DFT (PBE) predicts that Cu11Ni (P-6m2) has a unit cell volume (Z = 1) of 142.7 Å³. DFT (PBEsol) gives Fe2Ge (I4/mmm) a volume of the conventional unit cell (Z = 2) of 71.83 Å³. r2SCAN+rVV10 gives Nb2NS (P63/mmc) a unit cell volume (Z = 2) of 109.1 Å³ and a volume per atom of 13.64 Å³. MACE-MPA-0 (machine-learned potential) gives Ni2GeSi (P21) a unit cell volume of 96.80 Å³, a number of formula units Z of 2 and a volume per atom of 12.10 Å³. rVV10 gives C17H10N5O8Se4 (P-1) a unit cell volume (Z = 2) of 1058 Å³. DFT (PBEsol) predicts that Mn2Fe2PdCo (P2/m) (remark: doubtful) has a unit cell volume (6 atoms) of 66.16 Å³. rev-vdW-DF2 gives TeOBr4 (I4/m) a unit cell volume (Z = 2) of 321.6 Å³. r2SCAN meta-GGA predicts that magnesium cyanamide (P63/mmc) has a volume of the unit cell of 86.84 Å³, a number of formula units Z of 2 and a volume per atom of 10.86 Å³. HISS gives BaAuGaSn2 (I4mm) a cell volume (Z = 2) of 259.2 Å³. DFT (PBEsol) gives Ca3Mg2Cu2As4 (P-3m1) a unit cell volume (Z = 1) of 229.4 Å³. WC gives SnPb2O6 (C2/m) a volume of the unit cell of 251.3 Å³ and a number of formula units Z of 2. r2SCAN meta-GGA predicts that HfZr3C2 (R-3m) has a volume of the conventional unit cell (hexagonal axes, 36 atoms) of 614.2 Å³ and a volume per atom of 17.06 Å³. r2SCAN meta-GGA predicts that sulvanite copper niobium selenide (P-43m) has a unit-cell volume (8 atoms) of 181.3 Å³. PET-MAD-S 1.6 (machine-learned potential) predicts that Ga4ScAlN6 (Cm) has a volume of the unit cell (Z = 2) of 280.7 Å³. r2SCAN meta-GGA predicts that ScNi5Al4 (P4/mmm) has a volume of the conventional unit cell (10 atoms) of 124.6 Å³ and a volume per atom of 12.46 Å³. DFT (PBEsol) predicts that SrRhPdH3 (I4mm) has a volume of the conventional unit cell (Z = 2) of 134.6 Å³ and a volume per atom of 11.22 Å³.